Calculations on a (001)-oriented surface of FePt$_{2}$Zn (P4/mmm) (outermost layer a half layer of Zn, subsurface Pt) with DFT (r2SCAN) yield an isotropic surface stress f (tensile positive) of 1.3 N/m.

With DFT (r2SCAN), we obtain for a (111)-oriented surface of body-centered cubic Al (outermost layer a half layer of Al, subsurface Al) an isotropic surface stress f (tensile positive) of 0.8 N/m.

With DFT (r2SCAN), we obtain for a (001)-oriented surface of SrPdAgGe$_{2}$ (I$\bar{4}$m2) (outermost layer a half layer of Sr, subsurface Ge) an isotropic surface stress f (tensile positive) of 0.1 N/m.

With DFT (r2SCAN), we obtain for a (10$\bar{1}$0)-oriented surface of Mg$_{3}$In (P6$_{3}$/mmc) (outermost layer MgIn, subsurface 2 Mg) an isotropic surface stress f (tensile positive) of 1.2 N/m.

Calculations on a (001)-oriented surface of ZrSn$_{2}$ (Fddd) (outermost layer ZrSn$_{2}$, subsurface ZrSn$_{2}$) with DFT (r2SCAN) yield an isotropic surface stress f (tensile positive) of 2.5 N/m.

With DFT (r2SCAN), we obtain for a (001)-oriented surface of GdAu$_{2}$Si$_{2}$ (I4/mmm) (outermost layer a half layer of Gd, subsurface Si) an isotropic surface stress f (tensile positive) of 1.2 N/m.

With DFT (r2SCAN), we obtain for a (100)-oriented surface of ScCo$_{2}$CP (Cmcm) (outermost layer ScCo$_{2}$CP, subsurface ScCo$_{2}$CP) an isotropic surface stress f (tensile positive) of 0.7 N/m.

With r²SCAN+U, we obtain for the (10-1) surface of Nb9MoO25 (C2) (ending in O over Nb, O (out of NbO), half a plane of O, Nb (out of NbO), O, O and O) an isotropic surface stress f (tensile positive) of 2.1 N/m.

Calculations on a (001)-oriented surface of TaAgAu (P4/nmm) (outermost layer Ag, subsurface Au) with DFT (r2SCAN) yield an isotropic surface stress f (tensile positive) of 0.9 N/m.

With DFT (r2SCAN), we obtain for a (110)-oriented surface of TiCoB$_{3}$ (Cmcm) (outermost layer Ti, subsurface Co) an isotropic surface stress f (tensile positive) of 1.6 N/m.

With DFT (r2SCAN), we obtain for a (100)-oriented surface of BiCuPdS$_{3}$ (P2$_{1}$2$_{1}$2$_{1}$) (outermost layer Bi, subsurface Cu, a half layer of S, Bi, 2 Pd, Cu and 6 S) an isotropic surface stress f (tensile positive) of 0.1 N/m.

Calculations on a (010)-oriented surface of BaTi$_{8}$O$_{16}$ (P$\bar{1}$) (outermost layer a half layer of Ba, subsurface 2 O) with r²SCAN+U yield an isotropic surface stress f (tensile positive) of 0.9 N/m.

With r²SCAN+rVV10, we obtain for a (010)-oriented surface of In$_{2}$Te$_{5}$(I) (outermost layer Te, subsurface Te and Te) an isotropic surface stress f (tensile positive) of 0.2 N/m.

With r²SCAN+rVV10, we obtain for a (010)-oriented surface of Ba$_{2}$Cd$_{2}$Sb$_{3}$ (C2/m) (outermost layer Ba$_{2}$Cd$_{2}$Sb$_{3}$, subsurface Ba$_{2}$Cd$_{2}$Sb$_{3}$) an isotropic surface stress f (tensile positive) of 0.3 N/m.

Calculations on a (001)-oriented surface of Sb$_{2}$S$_{3}$ (C2/m) (outermost layer S, subsurface Sb) with r²SCAN+rVV10 yield an isotropic surface stress f (tensile positive) of 0.1 N/m.

Calculations on a (100)-oriented surface of Hf$_{2}$Al$_{3}$ (Fdd2) (outermost layer HfAl, subsurface Al) with DFT (r2SCAN) yield an isotropic surface stress f (tensile positive) of 1.5 N/m.